Calculated properties

PBEsol run on Ag4SiGeS6 [P21] finished: unit cell volume = 500.2 Å³, number of formula units Z = 2, volume per atom = 20.84 Å³
Stillinger-Weber (force field) run on orthorhombic Cd₂ZnS₃ [Imm2, No. 44] finished: unit cell volume (Z = 2) = 276.2 Å³
HSE06 run on cubic SrSnS₃ [Pm3̄m, No. 221] finished: unit cell volume (Z = 1) = 123.6 Å³
SCAN+rVV10 run on half-Heusler ScPtSb finished: unit cell volume (12 atoms) = 249.5 Å³, volume per atom = 20.79 Å³
r2SCAN run on tetragonal Fe₂MnGe [P4/mmm, No. 123] finished: unit cell volume = 49.12 Å³, number of atoms in the cell = 4
r2SCAN run on orthorhombic Dy₁₁Ni₄In₉ [Cmmm, No. 65] finished: unit cell volume (Z = 2) = 1118 Å³
r2SCAN run on tetragonal Pb₂BiNbO₆ [P4/mmm, No. 123] finished: unit cell volume = 152.2 Å³, number of formula units Z = 1
r2SCAN run on La13Sm3Mg4Cu4 [R3m] finished: unit cell volume (hexagonal axes) = 2227 Å³, number of formula units Z = 3
r²SCAN+rVV10 run on SrNi2As2 [I4/mmm] finished: unit cell volume (Z = 2) = 178.4 Å³
optPBE-vdW run on CdO [Pm-3m] finished: unit cell volume (Z = 1) = 25.57 Å³, volume per atom = 12.79 Å³
r²SCAN+U run on monoclinic Na₂Ni₃F₈ [C2/m, No. 12] finished: unit cell volume = 326.8 Å³, number of atoms in the cell = 26
HSE06 run on monoclinic TaGa [P2₁/m, No. 11] finished: unit cell volume = 64.93 Å³, number of formula units Z = 2